First-principles data

r2SCAN predicts that Ga6Cu6Ti (Immm, orthorhombic) has a unit cell volume (26 atoms) of 354.1 Å³ and a volume per atom of 13.62 Å³.
r2SCAN predicts that Cu3Se8 (R-3, rhombohedral) has a volume of the unit cell (hexagonal axes, Z = 3) of 680.1 Å³.
r2SCAN gives Mg3Sr2BaO6 (C2, monoclinic) a volume of the conventional unit cell of 379.9 Å³ and a number of atoms in the cell of 24.
PET-OMAD-S (machine-learned potential) gives cadmium indium oxide (P-42m, tetragonal) a cell volume of 121.4 Å³, a number of atoms in the cell of 7 and a volume per atom of 17.35 Å³.
r2SCAN gives Cu4Nd3Ge4 (Immm, orthorhombic) a unit cell volume (22 atoms) of 412.7 Å³.
r2SCAN gives MgZnSe2 (P3m1) a unit-cell volume of 98.10 Å³ and a number of formula units Z of 1.
PBE0 gives γ-trisilicon tetranitride a unit cell volume of 458.6 Å³ and a number of atoms in the cell of 56.
HSE06 gives delafossite copper(I) aluminate (R-3m, rhombohedral) a volume of the unit cell (hexagonal axes) of 119.5 Å³ and a number of atoms in the cell of 12.
rev-vdW-DF2 gives InBr (Cmcm) a volume of the conventional unit cell of 257.5 Å³ and a number of formula units Z of 4.
r2SCAN predicts that GeTe (P63/mmc) has a unit cell volume (4 atoms) of 108.9 Å³ and a volume per atom of 27.22 Å³.
PET-OMAD-S (machine-learned potential) predicts that wolfram has a conventional cell volume (2 atoms) of 31.41 Å³.
r2SCAN gives Pb2AcNaSe4 (I4/mmm, tetragonal) a unit cell volume (Z = 2) of 477.3 Å³.
r²SCAN+rVV10 predicts that Mo2SnSe5 (P2_1, monoclinic) has a unit cell volume (32 atoms) of 725.4 Å³.
r2SCAN predicts that Zn2RuSi (P6_3/mmc, hexagonal) has a unit cell volume of 116.8 Å³ and a number of atoms in the cell of 8.
HSE06 gives Ba2B3S6Br (P-6) a unit-cell volume (Z = 2) of 697.0 Å³ and a volume per atom of 29.04 Å³.
SOGGA11 predicts that V2Co3Pd (C2) has a unit cell volume of 152.1 Å³, a number of atoms in the cell of 12 and a volume per atom of 12.68 Å³.
MS2 predicts that Mg4KSb3 (R-3m, rhombohedral) has a unit cell volume (hexagonal axes, 24 atoms) of 729.4 Å³.
PBEsol gives AgLiCs2Br2Cl2 (Pmm2, orthorhombic) a unit cell volume (Z = 1) of 248.8 Å³ and a volume per atom of 31.10 Å³.
rVV10 predicts that MoWN2 (P3m1, trigonal) has a unit cell volume of 48.50 Å³ and a number of formula units Z of 1.
MACE-MPA-0 (machine-learned potential) gives Pt6Ge2S (P-62m) (remark: doubtful: it relaxed to a cell whose proportions differ from the given one's by over 8%) a cell volume V (Z = 1) of 140.6 Å³ and a volume per atom of 15.63 Å³.
PBE gives Hf2GeO6 (Immm, orthorhombic) a conventional cell volume (Z = 2) of 188.2 Å³.
PBEsol gives foordite (tin niobate) a unit cell volume of 463.8 Å³ and a number of atoms in the cell of 36.
r²SCAN+rVV10 gives Zn3Sb2As2O6F6 (Fmm2, orthorhombic) a unit cell volume (76 atoms) of 1040 Å³ and a volume per atom of 13.68 Å³.
HSE06 gives magnesium boronitride (P4/mmm, tetragonal) a unit cell volume (Z = 1) of 74.37 Å³.